Simulation summary

We ran r²SCAN+rVV10 on MgCdTe₂ in Pmc2₁, No. 26 and found that its volume of the unit cell is 272.1 Å³, its number of formula units Z is 2 and its volume per atom is 34.01 Å³.
When LiPt₂ in Fd3̄m, No. 227 is calculated with DFT-r2SCAN, the unit-cell volume is 401.8 Å³ and the number of formula units Z is 8.
We ran DFT-PBEsol on ZrTaNb₂ in Fm3̄m, No. 225 and found that its unit cell volume (16 atoms) is 295.2 Å³.
When VMo₃S₈ in Imm2, No. 44 is calculated with optB88-vdW, the unit-cell volume (24 atoms) is 437.3 Å³ and the volume per atom is 18.22 Å³.
We ran DFT-r2SCAN on Ti₆IrZn₅ in Cmmm, No. 65 and found that its unit-cell volume is 362.6 Å³ and its number of atoms in the cell is 24.
We ran PET-OMat-S (machine-learned potential) on NbMo in I4₁/amd, No. 141 and found that its unit cell volume (Z = 8) is 270.7 Å³.
We ran rev-vdW-DF2 on SnICl in Pnma, No. 62 and found that its conventional cell volume is 375.5 Å³, its number of formula units Z is 4 and its volume per atom is 31.29 Å³.
When ScFeGa₅ in P4/mmm, No. 123 is calculated with WC, the unit-cell volume (7 atoms) is 110.9 Å³.
When Ca₆In₂O in Fm3̄m, No. 225 is calculated with DFT-r2SCAN, the cell volume V (36 atoms) is 983.9 Å³.
We ran LDA+U on TiSe₂ in P2₁/c, No. 14 and found that its cell volume V is 235.5 Å³, its number of formula units Z is 4 and its volume per atom is 19.62 Å³.
We ran DFT-PBEsol on CuIrS2 in P21/m and found that its conventional cell volume (8 atoms) is 143.1 Å³ and its volume per atom is 17.89 Å³.
We ran PBE+D3(BJ) on SiGe₃C₂O₄ in C2, No. 5 and found that its volume of the unit cell (20 atoms) is 236.0 Å³.
When CaRuBeH₆ in P3m1, No. 156 is calculated with DFT-r2SCAN, the volume of the unit cell (Z = 1) is 94.86 Å³.
When Pt₇Sn in Fm3̄m, No. 225 is calculated with OFR2, the volume of the conventional unit cell (Z = 4) is 500.1 Å³.
We ran PET-OMat-S (machine-learned potential) on EuPd₂As₂ in P4/mmm, No. 123 and found that its unit cell volume is 98.77 Å³, its number of formula units Z is 1 and its volume per atom is 19.75 Å³.
We ran PET-OMAD-S (machine-learned potential) on Cr3Ge in Pm-3n and found that its unit cell volume is 92.81 Å³ and its number of formula units Z is 2.
When ErSi2 in P6/mmm is calculated with revPBE+D3, the unit cell volume is 52.98 Å³, the number of atoms in the cell is 3 and the volume per atom is 17.66 Å³.
When V3Re2Os2Al in R-3m is calculated with DFT-r2SCAN, the volume of the unit cell (hexagonal axes, Z = 3) is 327.8 Å³ and the volume per atom is 13.66 Å³.
We ran DFT-r2SCAN on Ga2MoO5 in C2/m and found that its volume of the conventional unit cell (16 atoms) is 184.8 Å³ and its volume per atom is 11.55 Å³.
When Y₃AcAu₄Sn₄ in P4̄3m, No. 215 is calculated with DFT-r2SCAN, the conventional cell volume (12 atoms) is 317.9 Å³ and the volume per atom is 26.49 Å³.
When Y₂Al₂GeSi in C2/m, No. 12 is calculated with DFT-PBE, the cell volume V is 482.6 Å³ and the number of atoms in the cell is 24.
When Hf₃ScAg₄ in I4mm, No. 107 is calculated with DFT-r2SCAN, the unit cell volume is 310.9 Å³ and the number of atoms in the cell is 16.
When TaRhPt2 in P4/mmm is calculated with DFT-PBEsol, the unit cell volume (Z = 1) is 59.95 Å³.
We ran DFT-r2SCAN on HgZn₃Se₄ in I4̄2m, No. 121 and found that its volume of the conventional unit cell (16 atoms) is 387.7 Å³.